{"compound": "Ba1 Ga2 Se2 Te2", "space_group": "Cccm, No. 66", "method": "r2SCAN+rVV10", "rms displacement along one axis at 298 K (Ba) [Å]": 0.130, "rms displacement along one axis at 298 K (Ga) [Å]": 0.118, "rms displacement along one axis at 298 K (Te) [Å]": 0.121, "rms displacement along one axis at 298 K (Se) [Å]": 0.120}
{"compound": "diiridium trisulfide (Ir₂S₃)", "space_group": "Pbcn, No. 60", "method": "r2SCAN", "rms displacement along one axis at 298 K (Ir) [Å]": 0.050, "rms displacement along one axis at 298 K (S) [Å]": 0.057}
{"compound": "Cu1 In1 Mg2 S4", "space_group": "I4̄2m, No. 121", "method": "r2SCAN", "rms displacement along one axis at 298 K (Cu) [Å]": 0.135, "rms displacement along one axis at 298 K (Mg) [Å]": 0.111, "rms displacement along one axis at 298 K (In) [Å]": 0.105, "rms displacement along one axis at 298 K (S) [Å]": 0.103}
{"compound": "GdVO4", "space_group": "P4/nbm", "method": "r2SCAN", "rms displacement along one axis at 298 K (Gd) [Å]": 0.067, "rms displacement along one axis at 298 K (V) [Å]": 0.068, "rms displacement along one axis at 298 K (O) [Å]": 0.084}
{"compound": "K2 O7 Si2 Sn2", "space_group": "P3̄m1, No. 164", "method": "r2SCAN", "rms displacement along one axis at 298 K (K) [Å]": 0.122, "rms displacement along one axis at 298 K (Sn) [Å]": 0.088, "rms displacement along one axis at 298 K (Si) [Å]": 0.078, "rms displacement along one axis at 298 K (O) [Å]": 0.104}
{"compound": "H5 Mn1 Rb3", "space_group": "I4/mcm, No. 140", "method": "r2SCAN", "rms displacement along one axis at 298 K (Rb) [Å]": 0.171, "rms displacement along one axis at 298 K (Mn) [Å]": 0.146, "rms displacement along one axis at 298 K (H) [Å]": 0.246}
{"compound": "RbMnF4", "space_group": "P21/c", "method": "r2SCAN+U", "rms displacement along one axis at 298 K (Rb) [Å]": 0.138, "rms displacement along one axis at 298 K (Mn) [Å]": 0.090, "rms displacement along one axis at 298 K (F) [Å]": 0.134}
{"compound": "Cr1 Fe3 O8 Zn2", "space_group": "R3̄m, No. 166", "method": "r2SCAN+U", "rms displacement along one axis at 298 K (Zn) [Å]": 0.073, "rms displacement along one axis at 298 K (Fe) [Å]": 0.067, "rms displacement along one axis at 298 K (Cr) [Å]": 0.059, "rms displacement along one axis at 298 K (O) [Å]": 0.070}
{"compound": "ordered ZnSnAs₀.₅P₁.₅", "space_group": "C2, No. 5", "method": "r2SCAN", "rms displacement along one axis at 298 K (Zn) [Å]": 0.103, "rms displacement along one axis at 298 K (Sn) [Å]": 0.090, "rms displacement along one axis at 298 K (As) [Å]": 0.090, "rms displacement along one axis at 298 K (P) [Å]": 0.089}
{"compound": "Al1 In1 Se2 Te2 Zn1", "space_group": "P1, No. 1", "method": "r2SCAN+rVV10", "rms displacement along one axis at 298 K (Zn) [Å]": 0.124, "rms displacement along one axis at 298 K (In) [Å]": 0.117, "rms displacement along one axis at 298 K (Al) [Å]": 0.109, "rms displacement along one axis at 298 K (Te) [Å]": 0.109, "rms displacement along one axis at 298 K (Se) [Å]": 0.110}
{"compound": "Cu1 F1 S1 Sr1", "space_group": "P4/nmm, No. 129", "method": "r2SCAN", "rms displacement along one axis at 298 K (Sr) [Å]": 0.087, "rms displacement along one axis at 298 K (Cu) [Å]": 0.143, "rms displacement along one axis at 298 K (S) [Å]": 0.094, "rms displacement along one axis at 298 K (F) [Å]": 0.096}
{"compound": "Ga1 Ru1 U1", "space_group": "P6̄2m, No. 189", "method": "r2SCAN", "rms displacement along one axis at 298 K (U) [Å]": 0.085, "rms displacement along one axis at 298 K (Ru) [Å]": 0.113, "rms displacement along one axis at 298 K (Ga) [Å]": 0.089}
{"compound": "beta-GaAlO₃", "method": "r2SCAN", "rms displacement along one axis at 298 K (Ga) [Å]": 0.060, "rms displacement along one axis at 298 K (Al) [Å]": 0.060, "rms displacement along one axis at 298 K (O) [Å]": 0.067}
{"compound": "lead(II) zirconate (PbZrO₃)", "space_group": "P2₁/c, No. 14", "method": "r2SCAN", "rms displacement along one axis at 298 K (Pb) [Å]": 0.098, "rms displacement along one axis at 298 K (Zr) [Å]": 0.074, "rms displacement along one axis at 298 K (O) [Å]": 0.099}
{"compound": "BaGa2B2O7", "space_group": "Cmcm", "method": "r2SCAN", "rms displacement along one axis at 298 K (Ba) [Å]": 0.092, "rms displacement along one axis at 298 K (Ga) [Å]": 0.079, "rms displacement along one axis at 298 K (B) [Å]": 0.087, "rms displacement along one axis at 298 K (O) [Å]": 0.100}
{"compound": "In2 P4 Sn1 Zn1", "space_group": "I4̄2m, No. 121", "method": "r2SCAN", "rms displacement along one axis at 298 K (Zn) [Å]": 0.104, "rms displacement along one axis at 298 K (In) [Å]": 0.097, "rms displacement along one axis at 298 K (Sn) [Å]": 0.089, "rms displacement along one axis at 298 K (P) [Å]": 0.090}
{"compound": "Al1 Ca3 N3", "space_group": "P2₁/c, No. 14", "method": "r2SCAN", "rms displacement along one axis at 298 K (Ca) [Å]": 0.087, "rms displacement along one axis at 298 K (Al) [Å]": 0.066, "rms displacement along one axis at 298 K (N) [Å]": 0.086}
{"compound": "O12 Sc6 Ta1", "space_group": "R3̄, No. 148", "method": "r2SCAN", "rms displacement along one axis at 298 K (Sc) [Å]": 0.079, "rms displacement along one axis at 298 K (Ta) [Å]": 0.069, "rms displacement along one axis at 298 K (O) [Å]": 0.087}
{"compound": "Tl4CdI6", "space_group": "P4/mnc", "method": "r2SCAN+rVV10", "rms displacement along one axis at 298 K (Tl) [Å]": 0.193, "rms displacement along one axis at 298 K (Cd) [Å]": 0.170, "rms displacement along one axis at 298 K (I) [Å]": 0.147}
{"compound": "G-phase Mg₆Ni₁₆Si₇", "method": "r2SCAN", "rms displacement along one axis at 298 K (Mg) [Å]": 0.082, "rms displacement along one axis at 298 K (Ni) [Å]": 0.069, "rms displacement along one axis at 298 K (Si) [Å]": 0.068}
{"compound": "F13 Na5 Zr2", "space_group": "C2/m, No. 12", "method": "r2SCAN", "rms displacement along one axis at 298 K (Na) [Å]": 0.127, "rms displacement along one axis at 298 K (Zr) [Å]": 0.086, "rms displacement along one axis at 298 K (F) [Å]": 0.132}
{"compound": "La6 O12 Sb1", "space_group": "R3̄, No. 148", "method": "r2SCAN", "rms displacement along one axis at 298 K (La) [Å]": 0.077, "rms displacement along one axis at 298 K (Sb) [Å]": 0.062, "rms displacement along one axis at 298 K (O) [Å]": 0.092}
{"compound": "Ag1 Ga1 Te4 Zn2", "space_group": "I4̄2m, No. 121", "method": "r2SCAN+rVV10", "rms displacement along one axis at 298 K (Ag) [Å]": 0.151, "rms displacement along one axis at 298 K (Zn) [Å]": 0.130, "rms displacement along one axis at 298 K (Ga) [Å]": 0.113, "rms displacement along one axis at 298 K (Te) [Å]": 0.112}
{"compound": "Cs1 Ho1 S4 Si1", "space_group": "P2₁2₁2₁, No. 19", "method": "r2SCAN+rVV10", "rms displacement along one axis at 298 K (Cs) [Å]": 0.163, "rms displacement along one axis at 298 K (Ho) [Å]": 0.103, "rms displacement along one axis at 298 K (Si) [Å]": 0.100, "rms displacement along one axis at 298 K (S) [Å]": 0.111}
{"compound": "GaTiSbO6", "space_group": "P42nm", "method": "r2SCAN", "rms displacement along one axis at 298 K (Ga) [Å]": 0.061, "rms displacement along one axis at 298 K (Ti) [Å]": 0.062, "rms displacement along one axis at 298 K (Sb) [Å]": 0.052, "rms displacement along one axis at 298 K (O) [Å]": 0.069}
{"compound": "HP-LaPdSn", "method": "r2SCAN", "rms displacement along one axis at 298 K (La) [Å]": 0.086, "rms displacement along one axis at 298 K (Pd) [Å]": 0.101, "rms displacement along one axis at 298 K (Sn) [Å]": 0.086}
{"compound": "hafnium monosulfide (HfS)", "space_group": "I4₁md, No. 109", "method": "r2SCAN", "rms displacement along one axis at 298 K (Hf) [Å]": 0.054, "rms displacement along one axis at 298 K (S) [Å]": 0.061}
{"compound": "ordered YAgSe₁.₅S₀.₅", "space_group": "Cm, No. 8", "method": "r2SCAN", "rms displacement along one axis at 298 K (Ag) [Å]": 0.154, "rms displacement along one axis at 298 K (Y) [Å]": 0.098, "rms displacement along one axis at 298 K (Se) [Å]": 0.101, "rms displacement along one axis at 298 K (S) [Å]": 0.102}
{"compound": "B6 Ba2 Ca1 O12", "space_group": "R3̄, No. 148", "method": "r2SCAN", "rms displacement along one axis at 298 K (Ba) [Å]": 0.098, "rms displacement along one axis at 298 K (Ca) [Å]": 0.093, "rms displacement along one axis at 298 K (B) [Å]": 0.097, "rms displacement along one axis at 298 K (O) [Å]": 0.114}
{"compound": "wolframite-type magnesium wolframate", "space_group": "P2/c, No. 13", "method": "r2SCAN", "rms displacement along one axis at 298 K (Mg) [Å]": 0.078, "rms displacement along one axis at 298 K (W) [Å]": 0.061, "rms displacement along one axis at 298 K (O) [Å]": 0.077}
{"compound": "KSnSb", "space_group": "P63mc", "method": "r2SCAN+rVV10", "rms displacement along one axis at 298 K (K) [Å]": 0.169, "rms displacement along one axis at 298 K (Sn) [Å]": 0.140, "rms displacement along one axis at 298 K (Sb) [Å]": 0.139}
{"compound": "Cu2 Mn3 Ni1 O8", "space_group": "R3̄m, No. 166", "method": "r2SCAN+U", "rms displacement along one axis at 298 K (Cu) [Å]": 0.086, "rms displacement along one axis at 298 K (Ni) [Å]": 0.068, "rms displacement along one axis at 298 K (Mn) [Å]": 0.062, "rms displacement along one axis at 298 K (O) [Å]": 0.076}